Task: estimate the DFT-r2SCAN result for NiIr2 (Cmcm, #63).
Answer: states at Fermi level with spin-orbit coupling 1.17 per eV per atom and cohesive energy with spin-orbit coupling 5.74 eV/atom

Q: What does r2SCAN+rVV10 give for CsLuS2 (R-3m)?
A: The quadrupole coupling size (Lu) is 400 MHz, the highest NQR line (Lu) is 85.7 MHz, the field gradient Vzz (S) is -0.51 ×10²¹ V/m², the field gradient's asymmetry (S) is 0.00, the quadrupole coupling size (S) is 0.856 MHz and the highest NQR line (S) is 0.428 MHz.

Q: What does DFT-r2SCAN give for CaIn2SnO6 (R3, #146)?
A: The spontaneous polarisation is 87.9 μC/cm², the switching barrier upper bound is 163 meV/atom, the polar well depth upper bound is 59.8 meV/atom, the ideal switching field upper bound is 84.1 MV/cm and the non-polar reference's energy above the crystal is 59.8 meV/atom.

Q: What does r2SCAN with HSE06 band edges give for Li on Sr's site in SrGeTeO6 (P312) (remark: further charges may be stable)?
A: The unpaired electrons (charge +1) is 0.00, the unpaired electrons (charge 0) is 1 and the unpaired electrons (charge -1) is 0.00.

Q: What does r2SCAN+U give for Cs2UBr5F (Cm, #8)?
A: The mean Bader basin volume (Cs) is 41.0 Å³, the mean Bader basin volume (U) is 19.6 Å³, the mean Bader basin volume (Br) is 42.3 Å³ and the mean Bader basin volume (F) is 19.2 Å³.

Task: estimate the DFT-r2SCAN result for Sr2YIrO6 (P21/c).
Answer: mean Bader charge (Sr) 1.62 e, mean Bader charge (Y) 2.17 e, mean Bader charge (Ir) 2.06 e and mean Bader charge (O) -1.25 e

Task: estimate the r2SCAN+rVV10 result for CdZnAs4 (F222, #22) (temperature: 300).
Answer: lattice thermal conductivity along c at 300 K by the Boltzmann equation in r2SCAN 4.90 W/(m K)

Task: estimate the DFT-r2SCAN result for HfTi2Ir2In3 (Amm2, #38).
Answer: permittivity at 633 nm (ε1) -1.5 and permittivity at 633 nm (ε2) 27

Task: estimate the DFT-r2SCAN result for ZrNiAl3 (Pnma).
Answer: quadrupole coupling size (Ni) 10.9 MHz and highest NQR line (Ni) 5.51 MHz

Task: estimate the r2SCAN+rVV10 result for Rh2Bi5 (C2/c).
Answer: energy of formation -0.1 eV/atom

Q: What does optB88-vdW give for Au5Zn3 (P4/mmm, #123)?
A: The density of states within about 0.2 eV of the Fermi level is 0.241 states/eV per atom.

Task: estimate the DFT-r2SCAN result for MgCoNi (Amm2).
Answer: elastic constant (C44) 53.7 GPa, elastic constant (C55) 52.7 GPa and elastic constant (C66) 54.2 GPa

Q: What does DFT-r2SCAN give for Zn2GeO4 (I-42m, #121) (in the Zn2SiO4 lattice)?
A: The mean distance to the nearest neighbour is 1.800 Å and the mean distance from the Ge site to its 4 nearest neighbours is 1.744 Å.

Q: What does DFT-r2SCAN give for ScRhAuZn (F-43m, #216)?
A: The states at the Fermi level per eV per atom of its element (Sc 3d) is 0.59, the states at the Fermi level per eV per atom of its element (Rh 4d) is 0.70, the states at the Fermi level per eV per atom of its element (Au 5d) is 0.12 and the states at the Fermi level per eV per atom of its element (Zn 3d) is 0.007.

Task: estimate the r2SCAN and HSE06 result for hexagonal GdCl3.
Answer: static permittivity 9

Task: estimate the DFT-r2SCAN result for V2RuRh9 (P4/mmm, #123).
Answer: energy of formation -0.2 eV/atom

Q: What does SCAN+rVV10 give for CsKScInCl6 (R3, #146) (remark: doubtful)?
A: The hole mass (harmonic mean over directions) is 1.106 m_e.

Q: What does r2SCAN+rVV10 shifted to the HSE06 gap give for C14H10CdO6 (P2/c)?
A: The onset of direct absorption at 1 per μm is 4.08 eV, the computed onset above band gap is 0.13 eV, the onset of direct absorption at 10 per μm is 4.12 eV, the direct absorption at 589 nm is 0.00 per μm and the efficiency of an ideal solar cell 0.5 μm thick by direct absorption is 0.0 %.

Q: What does HSE06+BSE give for C3H9ClGe (P21/m, #11) (under 4 GPa pressure)?
A: The binding energy of the lowest direct exciton is 1.587 eV, the energy of the lowest bright exciton is 5.472 eV and the refractive index at 589 nm with excitons is 1.852.

Task: estimate the DFT-HSE06 result for a Ge substitutional on Ga adjacent to H at an interstitial site in β-Ga2O3 (C2/m, #12).
Answer: binding energy (positive if they attract) (Ge_Ga(+1) + H_i(+1) → Ge_Ga–H_i(+2)) -0.36 eV and binding energy (positive if they attract) (Ge_Ga(+1) + H_i(+1) + 2 e⁻ → Ge_Ga–H_i(0)) 0.49 eV

Task: estimate the r2SCAN+rVV10 result for a-As–Se (41 at.% As and 59 at.% Se) (remark: a learned potential made the glass; this method failed its lab check; its conductivities tend to be low).
Answer: Allen-Feldman thermal conductivity at 300 K 0.158 W/(m K) and thermal diffusivity at 300 K 0.115 mm²/s

Task: estimate the r2SCAN+D3(BJ)-ATM result for BaTiP2S8 (P-3, #147) ((0001) in-plane biaxial strain of +1.5%) (remark: doubtful).
Answer: mean electronic relative permittivity 8.748 and long-wavelength refractive index (mean over directions) 2.958

Task: estimate the DFT-HSE06 result for C8H11Cl3CuN4O3 (P-1, #2).
Answer: computed least direct gap 3.21 eV

Q: What does DFT-r2SCAN give for HfRhPtCu (Pmmm, #47)?
A: The colour CIELAB (L*) is 82, the colour CIELAB (a*) is -1, the colour CIELAB (b*) is -1 and the colour CIELAB (C*) is 1.

Q: What does r2SCAN + SOC give for electrons in Ba3SrSn2 (Ibam) (remark: The undoped crystal's own electrons and holes change the coefficient by 10 μV/K or more up to 10¹⁸ per cm³ at 300 K, up to 10¹⁹ at 600 K and up to 10²⁰ at 900 K, and the second set's often at heavier doping and lower temperature too. Those values, of which some even have their sign reversed, hang on the gap, and on giving electrons and holes the same relaxation time. r2SCAN usually makes a gap too narrow)?
A: The Seebeck coefficient at 300 K (doping 1e+18 per cm³) is -286 μV/K, the Seebeck coefficient at 300 K (doping 1e+19 per cm³) is -158 μV/K and the Seebeck coefficient at 300 K (doping 1e+20 per cm³) is -134 μV/K.

Task: estimate the r2SCAN+rVV10 result for GeAs2Se4 (R-3m) (remark: has imaginary modes).
Answer: most imaginary phonon frequency -67 cm-1 and highest phonon frequency 242 cm-1

Q: What does r2SCAN+rVV10 give for MgSbF5 (C2/c)?
A: The density is 4.13 g/cm³, the energy above competing phases is 72 meV/atom and the cohesive energy is 4.31 eV/atom.

Task: estimate the DFT-r2SCAN result for CsTl (Fddd, #70).
Answer: mean electron mass 0.52 m_e

Q: What does G0W0 with spin-orbit coupling give for ZnBeGe2N4 (I-4, #82)?
A: The computed band gap is 4.1 eV.

Task: estimate the r2SCAN with HSE06 band edges result for a C substitutional on O in Ge2ON2 (Cmc21, #36) (chemical potentials set by the host's decomposition products) (remark: further charges may be stable).
Answer: formation energy with Fermi level at valence band top (charge -2) 11.74 eV

Task: estimate the r2SCAN+rVV10 shifted to the HSE06 gap result for CsAs (P-62m, #189).
Answer: refractive index at long wavelengths 2.43, electronic permittivity 5.90, refractive index at 589 nm 2.64, birefringence at long wavelengths 0.048, birefringence at 589 nm 0.166 and onset of direct absorption at 1 per μm 1.32 eV

Q: What does DFT-r2SCAN give for K2Sb(SO4)F3 (P212121)?
A: The electrons per atom (filled shells, S 3p) is 1.2, the band centre from the valence band top (filled shells, S 3p) is -5.90 eV, the electrons per atom (filled shells, O 2p) is 4.9, the band centre from the valence band top (filled shells, O 2p) is -2.70 eV, the electrons per atom (filled shells, F 2p) is 5.7 and the band centre from the valence band top (filled shells, F 2p) is -3.36 eV.